Computed values

With r2SCAN, we obtain for tetragonal Hf2PdAu3 (space group P4mm, #99) a formation energy of -0.72 eV per atom.

With r2SCAN+SOC, we obtain for hexagonal Mo2CSi (space group P-6m2, #187) a formation energy of -0.10 eV per atom.

With r2SCAN, we obtain for MnCoRuSb (space group F-43m) a formation energy of -0.18 eV per atom.

With PBEsol, we obtain for TaCu3 (space group Fm-3m) a formation energy of 0.10 eV per atom.

With PET-MAD-S 1.6 (machine-learned potential), we obtain for Rb3Sc3Te4Se2 (space group C2/m) a formation energy of -1.61 eV per atom.

Calculations on hexagonal TcMn2C (space group P6_3/mmc, #194) with r2SCAN yield a formation energy of 0.06 eV per atom.

With AM05, we obtain for Ta3VC2Si2 (space group Pm) (remark: doubtful: it includes the strain energy of another functional's geometry) a formation energy of -0.51 eV per atom.

With SCAN+rVV10, we obtain for tetragonal AcInOSe2 (space group P4/nmm, #129) (remark: doubtful: it includes the strain energy of another functional's geometry) a formation energy of -2.03 eV per atom.

Calculations on tetragonal Pt9Cu2Ag (space group P4/mmm, #123) with r2SCAN yield a formation energy of -0.09 eV per atom.

Calculations on triclinic Pd8GaTe2 (space group P-1, #2) with r2SCAN yield a formation energy of -0.37 eV per atom.

With r2SCAN, we obtain for cubic V3Zn2N (space group P4_132, #213) a formation energy of -0.65 eV per atom.

Calculations on rhombohedral AgSmS2 (space group R-3m, #166) with SCAN+rVV10 yield a formation energy of -1.38 eV per atom.

With r2SCAN+rVV10, we obtain for rhombohedral ordered RbI0.5Br0.5 (space group R-3m, #166) a formation energy of -1.84 eV per atom.

Calculations on rhombohedral Ta6Fe7 (space group R-3m, #166) with r2SCAN+rVV10 yield a formation energy of -0.10 eV per atom.

With r2SCAN, we obtain for Li3DyP2 (space group P-3m1) a formation energy of -1.16 eV per atom.

Calculations on monoclinic Hg12Cd11TiO24 (space group C2/m, #12) with r2SCAN yield a formation energy of -0.95 eV per atom.